{"formula": "Cd4BeTe5", "sg": "I-4, tetragonal", "xc": "r2SCAN+rVV10", "cell volume V [Å³]": 634.8, "number of formula units Z": 2}
{"formula": "Hf2Nb3CN4", "sg": "Immm, orthorhombic", "xc": "SevenNet-0 (machine-learned potential)", "cell volume [Å³]": 230.5, "number of atoms in the cell": 20, "volume per atom [Å³]": 11.53}